compound & symmetry & case & method & remark & result \\
\hline
tetragonal La₂NiCdSb₄ & #115 & - & DFT-r2SCAN & - & energy of formation -0.79 eV per atom \\
rock-salt lead(II) selenide & #225 & biaxial ε∥ = -2.4%, (001) plane & PET-MAD-S 1.6 (machine-learned potential) & - & lowest optical phonon at the zone centre (negative if imaginary) 45.80 cm⁻¹ \\
trigonal KYCd₂Te₄ & #164 & - & r2SCAN+rVV10 & - & energy of formation -1.06 eV per atom \\
K2PtP2 & Cmcm & gap: HSE06, wavelength: 589, thickness: 500 & r2SCAN+rVV10 with independent particles and HSE06's gap, where absorption reaches 1 per μm & by direct transitions alone, 0.19 eV above the indirect gap & photon energy at which absorption reaches 1 per μm 1.36 eV \\
rhombohedral zinc germanium nitride & #166 & - & DFT-PBEsol & - & lowest optical phonon at the zone centre (negative if imaginary) 92.67 cm⁻¹ \\
cubic PtCu₂Al & #225 & - & DFT-PBEsol & - & volume 13.0 Å³ per atom \\
trigonal CuGaTeI & #156 & - & DFT-HSE06 & - & calculated least direct gap 2.01 eV \\
cubic K₂CoMnF₆ & #225 & - & r2SCAN+U & - & largest atomic moment 4.22 μB; magnetisation 0.17 T; lead of parallel spins over the best other order -45 meV per magnetic atom \\